| Compound | Symmetry | Theory | Result |
|---|---|---|---|
| Na3Ag2AuF6 | C2/m | r²SCAN+D3(BJ)-ATM | lowest optical phonon at the zone centre (negative if imaginary) 48.65 cm⁻¹; mean electronic relative permittivity 3.272; long-wavelength refractive index (mean over directions) 1.809 |
| rhombohedral In2O3 | - | PBEsol, with HSE06's band energies | weighted electron mobility, the mobility times the density-of-states mass to the power 3/2 46 cm²/(V s); weighted hole mobility, the mobility times the density-of-states mass to the power 3/2 240 cm²/(V s); hole mobility in the basal plane, where the crystal is tetragonal, trigonal or hexagonal 3 cm²/(V s); electron mobility along c, where the crystal is tetragonal, trigonal or hexagonal 450 cm²/(V s); ambipolar mobility 7.0 cm²/(V s) |